First-principles data

crystal	space group	functional	vibrational contribution to the entropy at 50 K [J/(mol K)]	vibrational contribution to the entropy at 100 K [J/(mol K)]	vibrational contribution to the entropy at 200 K [J/(mol K)]	vibrational contribution to the entropy at 298 K [J/(mol K)]	vibrational contribution to the entropy at 600 K [J/(mol K)]	vibrational contribution to the entropy at 1000 K [J/(mol K)]
CrB-type scandium monosilicide (ScSi)	-	DFT-r2SCAN	1.4	9.0	29.2	45.6	78.0	103.0
ZnInAlTe2Se2	P1	r2SCAN+rVV10	43.4	108.5	205.1	268.8	387.1	476.0